Computed values

## rhombohedral TiHSeCl (space group R3m)
r2SCAN+rVV10 results
mean Bader effective charge QB of Ti: 1.73 e
mean Bader effective charge QB of H: -0.47 e
mean Bader effective charge QB of Se: -0.64 e
mean Bader effective charge QB of Cl: -0.62 e

## tetragonal La2MgP2 (space group P4/mbm)
DFT (r2SCAN) results
mean Bader effective charge QB of La: 1.48 e
mean Bader effective charge QB of Mg: 0.83 e
mean Bader effective charge QB of P: -1.90 e

## monoclinic HgCdTe2 (space group Cm)
r2SCAN+rVV10 results
mean Bader effective charge QB of Hg: 0.19 e
mean Bader effective charge QB of Cd: 0.60 e
mean Bader effective charge QB of Te: -0.39 e

## orthorhombic Y3PtZn3 (space group Imm2)
DFT (r2SCAN) results
mean Bader effective charge QB of Y: 1.58 e
mean Bader effective charge QB of Pt: -1.81 e
mean Bader effective charge QB of Zn: -0.97 e